When the (010) surface of K2PdS2 (space group Immm) (ending in S over K2Pd, from the bulk band edges) is calculated with HSE06 hybrid DFT, the surface electron affinity is 3.81 eV.

We ran DFT (PBEsol) on the (010) surface of IrAsTe (space group Pca21) (18.5 Å film) and found that its surface electron affinity is 4.48 eV.